First-principles data

PET-OMAD-S (machine-learned potential) predicts that CoSi₂ (I4/mcm) (4.5 GPa) has a lowest ω_opt(Γ) (< 0 if imaginary) of 180.8 cm⁻¹.
PET-OMat-S (machine-learned potential) predicts that As₃HgMgPSn₂ (P1) (+1.5% biaxial strain parallel to (001)) has a lowest ω_opt(Γ) (< 0 if imaginary) of 38.50 cm⁻¹.
r2SCAN+D3(BJ)-ATM gives GeO₆SiSn (P312) (-4.5% biaxial strain parallel to (0001)) a lowest ω_opt(Γ) (< 0 if imaginary) of 233.4 cm⁻¹, a mean high-frequency relative permittivity of 3.653, an orientationally averaged refractive index in the long-wavelength limit of 1.911 and a birefringence (ne − no) of 0.022.
GGA-PBEsol gives AuBeLiZr (F4̄3m) a lowest ω_opt(Γ) (< 0 if imaginary) of 187.4 cm⁻¹ and a birefringence (ne − no) of 0.000.
GFN1-xTB (tight binding) predicts that S₂Se₂WZr (P3m1) (+0.8% biaxial strain parallel to (0001)) (remark: doubtful: it relaxed to a cell whose proportions differ from the given one's by over 8%) has a lowest ω_opt(Γ) (< 0 if imaginary) of 20.13 cm⁻¹.
HSE06+D3(BJ) predicts that TiMoS4 (R3m) has a lowest ω_opt(Γ) (< 0 if imaginary) of 42.51 cm⁻¹.
Measurements on GaP0.5As0.5 (alloy, F-43m) find a thermal conductivity of 0.14 W/(cm K) (polycrystal, 273 K, Te-, Se- or Si-doped, n = 2-4e18 cm-3). GGA-PBEsol predicts that ordered GaP₀.₅As₀.₅ (C2/m) has a lowest ω_opt(Γ) (< 0 if imaginary) of 54.70 cm⁻¹, a direction-averaged lattice contribution to the thermal conductivity at 300 K of 23.10 W m-1 K-1 and an average lattice thermal conductivity of the isotopically pure crystal at 300 K of 23.48 W m-1 K-1.
rVV10 predicts that I₂MoO₂ (C2/c) (6 GPa) has a lowest ω_opt(Γ) (< 0 if imaginary) of 49.65 cm⁻¹.
AM05 predicts that Pd₂Ti (I4/mmm) (-3% [001] uniaxial strain) has a lowest ω_opt(Γ) (< 0 if imaginary) of 148.8 cm⁻¹.
GGA-PBEsol gives F₂GaO₆ScSe₂ (Pm) (constrained to the LuScSe₂O₆F₂ lattice) a lowest ω_opt(Γ) (< 0 if imaginary) of -50.63 cm⁻¹, a mean high-frequency relative permittivity of 3.604 and an orientationally averaged refractive index in the long-wavelength limit of 1.898.
GGA-PBEsol predicts that AgCdO₄Sb (I4̄) (constrained to the AgZnSbO₄ lattice) has a lowest ω_opt(Γ) (< 0 if imaginary) of -37.56 cm⁻¹.
GGA-PBEsol predicts that AuInO2 (R-3m) has a lowest ω_opt(Γ) (< 0 if imaginary) of 95.91 cm⁻¹.
r²SCAN predicts that ordered Mg₀.₂Zn₀.₈Se (I4̄m2) (-3% biaxial strain parallel to (001)) has a lowest ω_opt(Γ) (< 0 if imaginary) of 46.31 cm⁻¹, a mean high-frequency relative permittivity of 5.905, an orientationally averaged refractive index in the long-wavelength limit of 2.430 and a birefringence (ne − no) of 0.018.
LDA predicts that PdRuSi₂ (P4mm) has a lowest ω_opt(Γ) (< 0 if imaginary) of 138.3 cm⁻¹.
PET-OMat-S (machine-learned potential) predicts that Ta2VCo2Mo (C2/m) has a lowest ω_opt(Γ) (< 0 if imaginary) of 57.63 cm⁻¹.
r²SCAN predicts that CsIrSe₂ (P6₃/mmc) has a lowest ω_opt(Γ) (< 0 if imaginary) of 31.81 cm⁻¹, a mean high-frequency relative permittivity of 9.134 and an orientationally averaged refractive index in the long-wavelength limit of 3.022.
optB88-vdW gives SeSn (I4/mmm) (2 GPa) a lowest ω_opt(Γ) (< 0 if imaginary) of 38.24 cm⁻¹.
r2SCAN+D3(BJ)-ATM gives BaBiO₆V (P312) a lowest ω_opt(Γ) (< 0 if imaginary) of -69.23 cm⁻¹, a mean high-frequency relative permittivity of 5.236 and an orientationally averaged refractive index in the long-wavelength limit of 2.288.
AM05 predicts that Ca₂O₄Sn (Pbam) (+3% biaxial strain parallel to (001)) has a lowest ω_opt(Γ) (< 0 if imaginary) of 98.63 cm⁻¹.
HSE predicts that PdO2F (C2221) has a lowest ω_opt(Γ) (< 0 if imaginary) of 93.27 cm⁻¹.
GGA-PBEsol predicts that AgBiW2O8 (P-1) has a lowest ω_opt(Γ) (< 0 if imaginary) of 23.15 cm⁻¹, a mean high-frequency relative permittivity of 6.239 and an orientationally averaged refractive index in the long-wavelength limit of 2.498.
LDA predicts that La₂SbSe (P4/mmm) has a lowest ω_opt(Γ) (< 0 if imaginary) of 64.84 cm⁻¹.
vdW-DF2 gives Pd₂PtZr (P4/mmm) a lowest ω_opt(Γ) (< 0 if imaginary) of 100.6 cm⁻¹.
LDA predicts that CuInSn (P4₂/mmc) has a lowest ω_opt(Γ) (< 0 if imaginary) of 69.31 cm⁻¹.
GGA-PBEsol gives B2PAs (P-4m2) (at 8 GPa) a lowest ω_opt(Γ) (< 0 if imaginary) of 242.7 cm⁻¹.
r²SCAN predicts that Cu3O (P-31m) has a lowest ω_opt(Γ) (< 0 if imaginary) of 110.1 cm⁻¹.
r²SCAN predicts that AsCsIn (C2/m) has a lowest ω_opt(Γ) (< 0 if imaginary) of 47.33 cm⁻¹.
vdW-DF2 gives L12 Fe3Ga (Pm-3m) (+2% biaxial strain in the (001) plane, other dimensions held) a lowest ω_opt(Γ) (< 0 if imaginary) of 144.9 cm⁻¹.
PET-OMat-S (machine-learned potential) predicts that BLi₃N₂ (P4₂/mnm) (5 GPa) has a lowest ω_opt(Γ) (< 0 if imaginary) of 95.14 cm⁻¹.
PET-MAD-S 1.6 (machine-learned potential) gives omega-Ti (+2.4% [11̄00] uniaxial strain) a lowest ω_opt(Γ) (< 0 if imaginary) of 147.1 cm⁻¹.
EAM (force field) predicts that MoPt₃ (Pmmm) has a lowest ω_opt(Γ) (< 0 if imaginary) of 50.06 cm⁻¹.
r²SCAN gives Mo₄W₅ (I4/mmm) a lowest ω_opt(Γ) (< 0 if imaginary) of 119.9 cm⁻¹.